DFT results

At the r2SCAN+rVV10, by a search for non-collinear orders level, trigonal MnLi4Te3 (P-3m1) shows a net moment μ_net with unconstrained spin directions of 0.00 μB per formula unit.
At the r2SCAN+U, by a search for non-collinear orders level, rhombohedral Tc3CrCu3LuO12 (R-3) shows a net moment μ_net with unconstrained spin directions of 3.49 μB per formula unit.